DFT results

Q: What does LDA give for MoReS4 (P21/m) (at 8 GPa)?
A: The calculated band gap is 0.0 eV.

Task: estimate the r2SCAN result for F8Pb2Zr (Pnma, no. 62).
Answer: mean Bader basin volume (Pb) 20.3 Å³, mean Bader basin volume (Zr) 9.2 Å³ and mean Bader basin volume (F) 12.8 Å³

Task: estimate the v2-sregTM result for AsCuGeTe (R3m, no. 160).
Answer: density of states within about 0.2 eV of the Fermi level 0.283 states/eV per atom and mean Fermi velocity 4.338 10⁵ m/s

Q: What does optB88-vdW give for Ga2Li2Se3Te (C2, no. 5) (remark: doubtful: it includes the strain energy of another functional's geometry)?
A: The formation energy is -0.9 eV per atom.

Task: estimate the r2SCAN result for AuInLi2 (F-43m, no. 216).
Answer: colour CIELAB (L*) 94, colour CIELAB (a*) -5, colour CIELAB (b*) 16 and colour CIELAB (C*) 17

Q: What does r2SCAN give for a (100) slab of L10 PtZn (half a layer of Pt termination above Zn)?
A: The outer atoms move out from slab middle (Pt) is -0.25 Å.

Q: What does r2SCAN+rVV10 give for the zircon-type ZrSiO4(100)/Ir(001) interface?
A: The spacing is 1.92 Å.

Task: estimate the r2SCAN result for Cr2V5W2 (P-1, no. 2).
Answer: elastic constant (C44) 78.1 GPa, elastic constant (C55) 83.2 GPa, elastic constant (C66) 91.2 GPa, elastic constant (C14) 2.6 GPa, elastic constant (C15) -2.1 GPa and elastic constant (C16) 4.5 GPa

Q: What does r2SCAN+U+rVV10 give for trivanadium heptoxide (P1, no. 1)?
A: The magnetisation is 0.028 T.

Q: What does r2SCAN give for Al17Si2P17 (R3m)?
A: The calculated band gap is 1.6 eV.

Task: estimate the r2SCAN+SOC result for electrons in dolomite-type barium titanium borate.
Answer: highest power factor over relaxation time (300 K) 9.1 ×10¹⁰ W/(m K² s), highest power factor over relaxation time (600 K) 16 ×10¹⁰ W/(m K² s) and highest power factor over relaxation time (900 K) 23 ×10¹⁰ W/(m K² s)

Q: What does r2SCAN give for SrAlOsO6 (P312)?
A: The energy above hull is 20 meV/atom, the cohesive energy is 5.60 eV/atom, the density is 5.65 g/cm³ and the formation energy with spin-orbit coupling is -2.205 eV/atom.

Q: What does r2SCAN give for Mn3NbV2 (P4/mmm, no. 123)?
A: The formation energy is -0.1 eV per atom.

Q: What does r2SCAN+U give for CaO6Si2V (C2/c, no. 15)?
A: The nearest neighbours (Si–O) is 1.59 Å, the nearest neighbours (V–O) is 2.11 Å and the nearest neighbours (Ca–O) is 2.32 Å.

Task: estimate the r2SCAN result for N on O's site next to W on In's site in InGaZnO4 (P2/m) (an ordered alloy) (remark: N_O–W_In(+7) has rearranged away from the named sites; N_O–W_In(+7) may not be converged; N_O(+4) may not be converged; W_In(+3) may not be converged).
Answer: binding energy (positive if they attract) (N_O(+4) + W_In(+3) → N_O–W_In(+7)) -2.51 eV

Task: estimate the r2SCAN+rVV10 result for Fr2LiCmBr6 (Fm-3m, no. 225).
Answer: nearest neighbours (Li–Br) 2.72 Å, nearest neighbours (Cm–Br) 2.84 Å and nearest neighbours (Fr–Br) 3.93 Å

Q: What does HSE06 give for Si11Sn3 (R3m, no. 160) (using the Ge3Si11 cell parameters) (remark: doubtful)?
A: The calculated band gap is 0.2 eV.

Task: estimate the r2SCAN result for Pd9TiV2 (P-3m1, no. 164).
Answer: largest atomic moment 1.82 μB, magnetisation 0.00 T, size of the spin polarisation at Fermi level 0.00 % and lead of parallel spins over the best other order -41 meV per magnetic atom

Q: What does r2SCAN+rVV10 give for Bi2SiTe5 (P-1, no. 2)?
A: The density is 6.62 g/cm³, the energy above competing phases is 24 meV/atom, the cohesive energy is 3.00 eV/atom and the states at Fermi level is 0.15 per eV per atom.

Q: What does r2SCAN+U give for F4FeNi (Pnc2, no. 30)?
A: The Neel temperature is 51 K, the mean field temperature is 68 K, the Curie Weiss temperature is -63 K, the magnon bandwidth is 17 meV, the fastest magnon speed is 3.8 km/s and the slowest magnon speed is 2.9 km/s.

Q: What does r2SCAN give for ClHK2O (P2_1/m, no. 11)?
A: The mean electron effective mass is 0.48 electron masses.

Task: estimate the r2SCAN result for CuIrY2 (Fm-3m, no. 225).
Answer: volume 20 Å³ per atom

Task: estimate the r2SCAN+rVV10 result for Zr0.41Hf0.37La0.22O1.89 glass (remark: a learned potential made the glass).
Answer: density 7.02 g/cm³

Q: What does r2SCAN give for AsSc2Te (P6_3/mmc, no. 194)?
A: The phonon energy below which half of the resistivity at 77 K lies is 17 meV.